Computed values

We ran HSE06 hybrid DFT on Li10SiP2Se12 (P42mc) (ε_[100] = +1%, uniaxial) and found that its unit-cell edge length c is 13.24 Å, its mass density is 3.263 g/cm³, its average nearest-neighbor distance is 2.353 Å, its min. P–1NN distance is 2.190 Å, its largest P–ligand distance in the first coordination shell is 2.218 Å and its mean transverse normal strain is -0.324 %.